Simulation summary

## C6H6Cl2CuN4 (space group P-1)
r2SCAN+rVV10 results
m(Cu): 0.59 Bohr magnetons

## Ac2HfN2Se2 (space group I4/mmm)
r2SCAN results
ab-plane hole mass: 0.36 mₑ
hole effective mass along [001]: 2.3 mₑ

## In5As3S3 (space group Pmm2)
r2SCAN+rVV10 results
electron mass parallel to the a-axis: 0.091 mₑ
conduction-band effective mass along c: 0.13 mₑ
b-axis electron effective mass: 0.14 mₑ

## ScSiSe3 (space group R-3), temperature: 600, bands: hse06, carriers: electrons, doping: 19
AMSET without the carriers' screening of phonons (r2SCAN's bands fitted to HSE06's, with spin-orbit coupling) results
n-type carrier mobility at 600 K computed with AMSET: 11 cm2/V·s
AMSET-calculated n-type mobility at 600 K along the axis with the second-highest mobility: 17 cm2/V·s
relative contribution of polar optical phonons to electron scattering in the pure crystal at 600 K: 98 %
1/τ_POP (electrons, pure crystal, 600 K): 174.9 per ps
AMSET carrier mobility at an n-type doping level of 10¹⁹ cm⁻³ and T = 600 K: 9 cm2/V·s
n-type electrical conductivity from AMSET at a carrier density of 10¹⁹ cm⁻³ and T = 600 K: 14 S/cm

## C16H14MnN8 (space group P2_1/c)
r2SCAN+rVV10 results
ΔE_hull: 220 meV/atom
cohesive energy (E_coh): 5.07 eV per atom
crystal density: 1.49 g cm⁻³

## YNi2Ge2 (space group P4/nmm)
r2SCAN results
plasma frequency: 4.73 eV
square root of the mean-square Fermi velocity: 5.03 ×10⁵ m/s
bulk resistivity × electron mean free path: 11.6 ×10⁻¹⁶ Ω m²
minimum unscreened plasma frequency: 3.75 eV
Drude plasma energy (maximum over directions): 5.15 eV
resistivity–mean free path product along the best axis: 9.74 ×10⁻¹⁶ Ω m²

## BaTaSbO6 (space group P-31c), T = 300 K
r2SCAN results
κ_L ∥ a (within one 100 nm grain): 4.2 W m⁻¹ K⁻¹
lattice thermal conductivity along the b axis within a single 100 nm grain: 4.2 W m⁻¹ K⁻¹
grain-interior phonon thermal conductivity parallel to c at 100 nm grain size: 1.7 W m⁻¹ K⁻¹

## barite-type BaSeO4, positive charge carriers (holes)
r2SCAN+SOC results
remark: The holes are so heavy that they may hop rather than move in bands, which the calculation assumes
Seebeck coefficient (1e+18 cm⁻³ doping, 300 K): 736 μV K⁻¹
Seebeck coefficient (1e+19 cm⁻³ doping, 300 K): 538 μV K⁻¹
Seebeck coefficient (1e+20 cm⁻³ doping, 300 K): 341 μV K⁻¹
Seebeck coefficient (1e+21 cm⁻³ doping, 300 K): 158 μV K⁻¹

## Ca2Al2O5 (space group Fmmm), Mg-for-Al substitution, at (x, y, z) = (0.32, 0, 0), Wyckoff 8g
r2SCAN with HSE06 band edges results
remark: further charges may be stable
(-1/0) charge transition level above the VBM: 0.80 eV
(-1/0) charge transition level below the CBM: 4.36 eV

## ordered Mg0.5Cd0.5S (space group P3m1)
r2SCAN shifted to the HSE06 gap results
calculated offset of the absorption onset above the band gap: 0.05 eV
direct absorption edge (α = 10 μm⁻¹): 3.98 eV
direct contribution to the absorption coefficient at 589 nm: 0.00 per μm
ideal solar cell efficiency for a 0.5 μm thick absorber with direct absorption only: 7.8 %

## CsK2B4PO10 (space group P-1)
r2SCAN results
average net Bader charge per Cs atom: 0.90 e
average net Bader charge per K atom: 0.88 e
average net Bader charge per B atom: 2.43 e
average net Bader charge per P atom: 3.85 e
average net Bader charge per O atom: -1.63 e

## C10H20N2O8 (space group Pc)
r2SCAN+rVV10 results
calculated VBM–CBM gap: 5.22 eV

## CsHgAsSe3 (space group P2_1/c)
r2SCAN+rVV10 results
unsigned quadrupole coupling constant (QCC) of As: 120 MHz
As NQR frequency ν_NQR (highest line): 60.0 MHz

## ReTe2 (space group P-1)
r2SCAN+rVV10 results
K_0: 44 GPa

## Ta2O5 (space group Cmcm)
GW (G0W0@r2SCAN) results
calculated VBM–CBM gap: 5.22 eV
expt.: Ta2O5 (phase not stated): band gap 4.2 eV (300 K)

## ScAg7 (space group Fm-3m)
r2SCAN results
modulus of rigidity (G): 35.1 GPa
E: 94.0 GPa
negative ratio of transverse to axial strain: 0.34
crystal density: 9.33 g cm⁻³
bulk modulus under hydrostatic loading: 97.8 GPa
universal elastic anisotropy index: 1.3